First-principles data

crystal, space group, theory, remark, result
MnP-type FeS, #62, r2SCAN meta-GGA, -, magnetic moment 0.00 μB/formula unit
Pt3TiMg2, #123, r2SCAN meta-GGA, -, magnetic moment 0.00 μB per formula unit
Ba2MnVSb4, I-4m2, DFT (PBEsol), not the ground state, magnetic moment 4.35 μB per formula unit
alpha-MnNaO2, #12, revPBE+U, not the ground state, total magnetic moment per formula unit 4.0 μB
MnPdHg, Cc, r2SCAN meta-GGA, the magnetic order is undecided, net magnetic moment 0.00 μB per formula unit
AgMg3C4O12, #5, r2SCAN meta-GGA, -, total spin moment 0.00 μB/formula unit
Ca4GdGa2As6, Pbam, PBE+U, another spin order may be lower, net moment per formula unit 7.01 μB
Al2WTi3, #123, r2SCAN meta-GGA, -, magnetic moment per formula unit 0.00 μB
CuLi, #221, r2SCAN meta-GGA, -, total spin moment 0.00 μB per formula unit
GaCd2CuTe4, #82, HSE06 hybrid DFT, -, M_tot 0.00 μB per formula unit
Nb2O3F3, #164, r2SCAN+rVV10, -, net moment 0.6 μB/formula unit
AlMgLa3Se7, #173, r2SCAN meta-GGA, -, magnetic moment 0.00 μB/formula unit
NiCdZnO3, Imm2, DFT (PBE), another spin order may be lower, magnetic moment 2.03 μB per formula unit
Ag3Sb, #221, r2SCAN meta-GGA, -, magnetic moment 0.00 μB/formula unit
V4Fe5Ge, P4/mmm, OFR2, another spin order may be lower, magnetic moment 3.65 μB per formula unit
KTeF5, #62, r2SCAN meta-GGA, -, magnetic moment per formula unit 0.00 μB
DyS, Fm-3m, r2SCAN meta-GGA, 4f moments left out, magnetic moment per formula unit 0.00 μB
MgFeIrO6, P-31c, r2SCAN+U, -, total magnetic moment per formula unit 3.02 μB
Cr3CdCa2O9, #11, PBE+U, another spin order may be lower, total magnetic moment 6.0 μB per formula unit
GaNb3Si5, #152, r2SCAN meta-GGA, -, net moment 0.00 μB/formula unit
Ga2Zn2O5, #160, HSE06 hybrid DFT, -, magnetic moment 0.00 μB per formula unit
GaCu2Y3, #63, r2SCAN meta-GGA, -, total magnetic moment 0.00 μB per formula unit
MgRhTe, F-43m, r2SCAN+rVV10, -, net magnetic moment 0.00 μB per formula unit
Cu3Ti2Hf, #164, DFT-LDA, another spin order may be lower, total magnetic moment 1.54 μB per formula unit